When SrCaZnAs2 in No. 36 is calculated with DFT (r2SCAN), the unit cell volume is 501.6 Å³ and the number of atoms in the cell is 20.

We ran hybrid DFT (HSE06) on russellite bismuth tungstate and found that its cell volume (Z = 4) is 507.6 Å³.

When PtCo3Pd in No. 44 is calculated with DFT-PBEsol, the unit cell volume is 123.7 Å³ and the number of formula units Z is 2.

We ran DFT (r2SCAN) on TaCuGe in No. 62 and found that its volume of the unit cell (Z = 4) is 174.8 Å³.

When Ba3Ag4Ga4 in No. 71 is calculated with DFT (r2SCAN), the cell volume V (22 atoms) is 588.5 Å³ and the volume per atom is 26.75 Å³.

When MgZn3O4 in No. 121 is calculated with rigid-ion Morse (force field), the unit cell volume (16 atoms) is 188.3 Å³.

When Gd(NO3)(OH)2 in No. 4 is calculated with DFT (r2SCAN), the cell volume V (18 atoms) is 181.1 Å³ and the volume per atom is 10.06 Å³.

When CsZnAs in No. 12 is calculated with DFT-PBEsol, the cell volume V is 379.9 Å³ and the number of atoms in the cell is 12.

When IrGa2Al in No. 194 is calculated with DFT (r2SCAN), the volume of the unit cell is 125.4 Å³ and the number of formula units Z is 2.

We ran DFT-PBEsol on rock-salt cesium fluoride in No. 225 and found that its unit cell volume (Z = 4) is 211.4 Å³.

We ran DFT (r2SCAN) on Fe2Pt3Al in No. 65 and found that its volume of the conventional unit cell (24 atoms) is 337.2 Å³.

When SrZnGe in No. 194 is calculated with DFT (r2SCAN), the volume of the unit cell (6 atoms) is 146.6 Å³.

We ran DFT (r2SCAN) on Zn2WO5 in No. 14 and found that its conventional cell volume is 381.1 Å³, its number of atoms in the cell is 32 and its volume per atom is 11.91 Å³.

When LiYbTe2 in R-3m is calculated with DFT-PBEsol, the volume of the unit cell (hexagonal axes, Z = 3) is 320.6 Å³.

We ran r2SCAN+rVV10 on SiAs4Se8 in No. 216 and found that its conventional cell volume is 1299 Å³, its number of formula units Z is 4 and its volume per atom is 24.98 Å³.

We ran DFT-PBEsol on PbZn3TeSe2S in Pm and found that its unit cell volume (Z = 1) is 202.7 Å³ and its volume per atom is 25.34 Å³.

When Zn3Sn3Sb5P in No. 8 is calculated with DFT (r2SCAN), the volume of the unit cell is 715.6 Å³, the number of formula units Z is 2 and the volume per atom is 29.82 Å³.

We ran DFT (LDA) on AuCu4Sn3 in No. 25 and found that its volume of the conventional unit cell (Z = 1) is 137.2 Å³.

We ran DFT-PBEsol on AgAu2Sn in No. 216 and found that its cell volume is 295.9 Å³ and its number of formula units Z is 4.

We ran DFT (r2SCAN) on LaRh2CoGa4 in No. 166 and found that its unit cell volume (hexagonal axes) is 403.3 Å³, its number of atoms in the cell is 24 and its volume per atom is 16.80 Å³.

When Cu3GaS4 in No. 17 is calculated with DFT (r2SCAN), the cell volume V is 286.7 Å³ and the number of atoms in the cell is 16.

We ran DFT (r2SCAN) on Ge13Si18P in No. 6 and found that its unit cell volume is 672.0 Å³ and its number of atoms in the cell is 32.

We ran SOGGA on BeCu2GeSeS3 in No. 8 and found that its unit cell volume is 277.7 Å³ and its number of atoms in the cell is 16.

When SnSiO4 in C2 is calculated with rigid-ion Morse (force field), the unit cell volume (24 atoms) is 476.8 Å³ and the volume per atom is 19.87 Å³.

When In2AlAs3 in No. 9 is calculated with DFT-PBE, the volume of the conventional unit cell is 656.3 Å³, the number of formula units Z is 4 and the volume per atom is 27.35 Å³.

We ran rMS-RPBEl on NpRu2Si2 in No. 139 and found that its volume of the conventional unit cell (Z = 2) is 162.6 Å³.

When Te4TiGeO12 in No. 2 is calculated with SevenNet-0 (machine-learned potential), the volume of the conventional unit cell (Z = 1) is 297.6 Å³ and the volume per atom is 16.53 Å³.

We ran DFT-PBEsol on AuNi3Sn3 in No. 8 and found that its unit cell volume is 237.0 Å³ and its number of formula units Z is 2.

When L10 FeNi is calculated with DFT-PBE, the unit cell volume is 22.64 Å³, the number of atoms in the cell is 2 and the volume per atom is 11.32 Å³.

We ran hybrid DFT (HSE06) on La2YCu3O6 in No. 12 and found that its conventional cell volume is 410.8 Å³ and its number of formula units Z is 2.

When MgCd2HgTe4 in No. 6 is calculated with SevenNet-0+D3(BJ) (machine-learned potential), the volume of the conventional unit cell is 275.6 Å³ and the number of formula units Z is 1.

We ran MACE-MPA-0 (machine-learned potential) on Hf2Zr2N3 in No. 139 and found that its volume of the unit cell is 190.1 Å³ and its number of atoms in the cell is 14.